First-principles data

Task: estimate the r2SCAN result for a neutral vacant O site (VO) in Ba3Zn5In2O11 in F-43m, no. 216 (4b lattice site, (x, y, z) = (0.5, 0.5, 0.5), O-rich chemical potential limit).
Answer: formation enthalpy 3.09 eV

Q: What does r²SCAN+rVV10 give for Hf(0001) on a Hf-ended SrHfO3(010) (orthorhombic perovskite structure) substrate (remark: this method failed a lab check: a work of adhesion's change between two substrates)?
A: The separation work is 1.92 J m⁻², the work of adhesion (capped at twice the metal surface energy) is 1.92 J m⁻² and the equilibrium wetting angle θ_eq is 96.5 °.